We ran an independent-particle absorption spectrum (r2SCAN, shifted to HSE06's gap) on GaLu3O6 in Cmc21 (gap: HSE06, wavelength: 589, thickness: 500) and found that its Abbe's number is 50.5. We ran an independent-particle absorption spectrum (r2SCAN+D4, shifted to HSE06's gap) on HHfNO in Pnma (gap: HSE06, wavelength: 589, thickness: 500) and found that its Abbe's number is 35.8.